Simulation summary

According to r2SCAN, Y2FeNi3P4 in P-4m2 (remark: metallic, and in good metals electrons carry most of the heat) has a K/G of 2.07, a speed of longitudinal sound waves of 6.12 km/s, a shear sound velocity of 3.32 km/s, a mean acoustic wave velocity of 3.70 km/s, a θD of 454 K and a minimal lattice thermal conductivity (k_min) of 1.2 W m⁻¹ K⁻¹.

According to r2SCAN, Bi2CuTiO6 in P2_1/c has a K/G of 2.35, a speed of longitudinal sound waves of 4.76 km/s, a shear sound velocity of 2.48 km/s, a mean acoustic wave velocity of 2.77 km/s, a θD of 358 K and a minimal lattice thermal conductivity (k_min) of 1.0 W m⁻¹ K⁻¹.

According to r2SCAN+U, Cr3V(PO4)6 in P1 has a K/G of 1.36, a speed of longitudinal sound waves of 6.34 km/s, a shear sound velocity of 3.86 km/s, a mean acoustic wave velocity of 4.27 km/s, a θD of 551 K and a minimal lattice thermal conductivity (k_min) of 1.5 W m⁻¹ K⁻¹.

According to r2SCAN, V12IrSn3 in Pmmm (remark: metallic, and in good metals electrons carry most of the heat) has a K/G of 1.91, a speed of longitudinal sound waves of 5.42 km/s, a shear sound velocity of 3.01 km/s, a mean acoustic wave velocity of 3.35 km/s, a θD of 406 K and a minimal lattice thermal conductivity (k_min) of 1.1 W m⁻¹ K⁻¹.

According to r2SCAN, ScPdAg2 in Pmmn (remark: metallic, and in good metals electrons carry most of the heat) has a K/G of 2.79, a speed of longitudinal sound waves of 4.40 km/s, a shear sound velocity of 2.16 km/s, a mean acoustic wave velocity of 2.43 km/s, a θD of 280 K and a minimal lattice thermal conductivity (k_min) of 0.73 W m⁻¹ K⁻¹.

According to r2SCAN, HfRh5P in P4/mmm (remark: metallic, and in good metals electrons carry most of the heat) has a K/G of 2.20, a speed of longitudinal sound waves of 5.73 km/s, a shear sound velocity of 3.05 km/s, a mean acoustic wave velocity of 3.40 km/s, a θD of 415 K and a minimal lattice thermal conductivity (k_min) of 1.1 W m⁻¹ K⁻¹.

According to r2SCAN+rVV10, C11H8IN3O in P-1 has a K/G of 2.76, a speed of longitudinal sound waves of 3.12 km/s, a shear sound velocity of 1.54 km/s, a mean acoustic wave velocity of 1.73 km/s, a θD of 234 K and a minimal lattice thermal conductivity (k_min) of 0.71 W m⁻¹ K⁻¹.

According to r2SCAN, Y2PdAl3 in P6_3/mmc (remark: metallic, and in good metals electrons carry most of the heat) has a K/G of 1.56, a speed of longitudinal sound waves of 5.84 km/s, a shear sound velocity of 3.43 km/s, a mean acoustic wave velocity of 3.80 km/s, a θD of 421 K and a minimal lattice thermal conductivity (k_min) of 0.97 W m⁻¹ K⁻¹.

At the r2SCAN level, LaPtCuGe2 in P4/nmm (remark: metallic, and in good metals electrons carry most of the heat) shows a K/G of 2.33, a speed of longitudinal sound waves of 4.40 km/s, a shear sound velocity of 2.30 km/s, a mean acoustic wave velocity of 2.57 km/s, a θD of 287 K and a minimal lattice thermal conductivity (k_min) of 0.70 W m⁻¹ K⁻¹.

According to r2SCAN, Ti2NbMn3 in P4/mmm (remark: metallic, and in good metals electrons carry most of the heat) has a K/G of 1.76, a speed of longitudinal sound waves of 5.80 km/s, a shear sound velocity of 3.30 km/s, a mean acoustic wave velocity of 3.66 km/s, a θD of 453 K and a minimal lattice thermal conductivity (k_min) of 1.2 W m⁻¹ K⁻¹.

At the r2SCAN level, HfTi3N in Pmn2_1 (remark: metallic, and in good metals electrons carry most of the heat) shows a K/G of 2.31, a speed of longitudinal sound waves of 5.61 km/s, a shear sound velocity of 2.94 km/s, a mean acoustic wave velocity of 3.29 km/s, a θD of 392 K and a minimal lattice thermal conductivity (k_min) of 1.0 W m⁻¹ K⁻¹.

According to r2SCAN, GaF3 in R-3c has a K/G of 0.86, a speed of longitudinal sound waves of 4.93 km/s, a shear sound velocity of 3.33 km/s, a mean acoustic wave velocity of 3.64 km/s, a θD of 480 K and a minimal lattice thermal conductivity (k_min) of 1.3 W m⁻¹ K⁻¹.

At the r2SCAN level, MgPd6Si4 in P-6m2 (remark: metallic, and in good metals electrons carry most of the heat) shows a K/G of 4.04, a speed of longitudinal sound waves of 5.29 km/s, a shear sound velocity of 2.28 km/s, a mean acoustic wave velocity of 2.58 km/s, a θD of 312 K and a minimal lattice thermal conductivity (k_min) of 0.91 W m⁻¹ K⁻¹.

At the r2SCAN level, Y3Pt4Ga2 in C2/m (remark: metallic, and in good metals electrons carry most of the heat) shows a K/G of 4.75, a speed of longitudinal sound waves of 3.74 km/s, a shear sound velocity of 1.52 km/s, a mean acoustic wave velocity of 1.72 km/s, a θD of 189 K and a minimal lattice thermal conductivity (k_min) of 0.51 W m⁻¹ K⁻¹.

At the r2SCAN level, MnPd8Zn2 in C2/m (remark: metallic, and in good metals electrons carry most of the heat) shows a K/G of 3.13, a speed of longitudinal sound waves of 4.68 km/s, a shear sound velocity of 2.21 km/s, a mean acoustic wave velocity of 2.49 km/s, a θD of 303 K and a minimal lattice thermal conductivity (k_min) of 0.85 W m⁻¹ K⁻¹.

At the r2SCAN level, Hf3SnC2 MAX phase (remark: metallic, and in good metals electrons carry most of the heat) shows a K/G of 1.43, a speed of longitudinal sound waves of 5.25 km/s, a shear sound velocity of 3.16 km/s, a mean acoustic wave velocity of 3.50 km/s, a θD of 416 K and a minimal lattice thermal conductivity (k_min) of 1.0 W m⁻¹ K⁻¹.

At the r2SCAN level, AgSe in C2/c (remark: metallic, and in good metals electrons carry most of the heat) shows a K/G of 3.22, a speed of longitudinal sound waves of 2.92 km/s, a shear sound velocity of 1.37 km/s, a mean acoustic wave velocity of 1.54 km/s, a θD of 163 K and a minimal lattice thermal conductivity (k_min) of 0.39 W m⁻¹ K⁻¹.

According to r2SCAN, BaNi3As3 in Pm-3n (remark: metallic, and in good metals electrons carry most of the heat) has a K/G of 16.0, a speed of longitudinal sound waves of 3.91 km/s, a shear sound velocity of 0.94 km/s, a mean acoustic wave velocity of 1.07 km/s, a θD of 119 K and a minimal lattice thermal conductivity (k_min) of 0.44 W m⁻¹ K⁻¹.

At the r2SCAN level, Sc5Bi3S in P6_3/mcm (remark: metallic, and in good metals electrons carry most of the heat) shows a K/G of 1.75, a speed of longitudinal sound waves of 4.27 km/s, a shear sound velocity of 2.43 km/s, a mean acoustic wave velocity of 2.70 km/s, a θD of 285 K and a minimal lattice thermal conductivity (k_min) of 0.64 W m⁻¹ K⁻¹.

According to r2SCAN, Hg2P3Br in Pbcn has a K/G of 2.22, a speed of longitudinal sound waves of 3.49 km/s, a shear sound velocity of 1.85 km/s, a mean acoustic wave velocity of 2.07 km/s, a θD of 213 K and a minimal lattice thermal conductivity (k_min) of 0.48 W m⁻¹ K⁻¹.

According to r2SCAN+rVV10, BiSb3Te6 in P2_1/m has a K/G of 3.29, a speed of longitudinal sound waves of 2.32 km/s, a shear sound velocity of 1.08 km/s, a mean acoustic wave velocity of 1.22 km/s, a θD of 111 K and a minimal lattice thermal conductivity (k_min) of 0.23 W m⁻¹ K⁻¹.

According to r2SCAN+U, NiMnSbO6 in P-31c (remark: metallic, and in good metals electrons carry most of the heat) has a K/G of 2.32, a speed of longitudinal sound waves of 6.55 km/s, a shear sound velocity of 3.42 km/s, a mean acoustic wave velocity of 3.83 km/s, a θD of 522 K and a minimal lattice thermal conductivity (k_min) of 1.6 W m⁻¹ K⁻¹.

According to r2SCAN, BaAgZnIn2 in Imm2 (remark: metallic, and in good metals electrons carry most of the heat) has a K/G of 2.42, a speed of longitudinal sound waves of 3.25 km/s, a shear sound velocity of 1.68 km/s, a mean acoustic wave velocity of 1.88 km/s, a θD of 188 K and a minimal lattice thermal conductivity (k_min) of 0.42 W m⁻¹ K⁻¹.

According to r2SCAN, CoRhAl2 in Fm-3m (remark: metallic, and in good metals electrons carry most of the heat) has a K/G of 1.83, a speed of longitudinal sound waves of 6.70 km/s, a shear sound velocity of 3.77 km/s, a mean acoustic wave velocity of 4.19 km/s, a θD of 538 K and a minimal lattice thermal conductivity (k_min) of 1.5 W m⁻¹ K⁻¹.

According to r2SCAN, YZr2In in Cmcm (remark: metallic, and in good metals electrons carry most of the heat) has a K/G of 2.36, a speed of longitudinal sound waves of 4.21 km/s, a shear sound velocity of 2.19 km/s, a mean acoustic wave velocity of 2.45 km/s, a θD of 246 K and a minimal lattice thermal conductivity (k_min) of 0.54 W m⁻¹ K⁻¹.

At the r2SCAN level, SrCu4Si in Cmmm (remark: metallic, and in good metals electrons carry most of the heat) shows a K/G of 2.17, a speed of longitudinal sound waves of 4.89 km/s, a shear sound velocity of 2.61 km/s, a mean acoustic wave velocity of 2.92 km/s, a θD of 347 K and a minimal lattice thermal conductivity (k_min) of 0.90 W m⁻¹ K⁻¹.

According to r2SCAN, BaIr6Al12 in R-3m (remark: metallic, and in good metals electrons carry most of the heat) has a K/G of 2.01, a speed of longitudinal sound waves of 5.01 km/s, a shear sound velocity of 2.74 km/s, a mean acoustic wave velocity of 3.06 km/s, a θD of 353 K and a minimal lattice thermal conductivity (k_min) of 0.88 W m⁻¹ K⁻¹.

At the r2SCAN level, Mg2MnVN4 in Pmn2_1 (remark: metallic, and in good metals electrons carry most of the heat) shows a K/G of 2.88, a speed of longitudinal sound waves of 7.29 km/s, a shear sound velocity of 3.55 km/s, a mean acoustic wave velocity of 3.99 km/s, a θD of 522 K and a minimal lattice thermal conductivity (k_min) of 1.5 W m⁻¹ K⁻¹.

According to r2SCAN, VCrCoPt in Pmmm (remark: metallic, and in good metals electrons carry most of the heat) has a K/G of 1.68, a speed of longitudinal sound waves of 4.79 km/s, a shear sound velocity of 2.76 km/s, a mean acoustic wave velocity of 3.06 km/s, a θD of 384 K and a minimal lattice thermal conductivity (k_min) of 1.0 W m⁻¹ K⁻¹.

According to r2SCAN, In2GaAlS6 in C2/c has a K/G of 1.84, a speed of longitudinal sound waves of 4.02 km/s, a shear sound velocity of 2.26 km/s, a mean acoustic wave velocity of 2.51 km/s, a θD of 263 K and a minimal lattice thermal conductivity (k_min) of 0.59 W m⁻¹ K⁻¹.

According to r2SCAN, CsPtTeO6 in P312 has a K/G of 2.52, a speed of longitudinal sound waves of 3.88 km/s, a shear sound velocity of 1.97 km/s, a mean acoustic wave velocity of 2.21 km/s, a θD of 251 K and a minimal lattice thermal conductivity (k_min) of 0.63 W m⁻¹ K⁻¹.

According to r2SCAN, Sr7Ru4O19 in C2/m has a K/G of 2.06, a speed of longitudinal sound waves of 5.59 km/s, a shear sound velocity of 3.04 km/s, a mean acoustic wave velocity of 3.39 km/s, a θD of 431 K and a minimal lattice thermal conductivity (k_min) of 1.2 W m⁻¹ K⁻¹.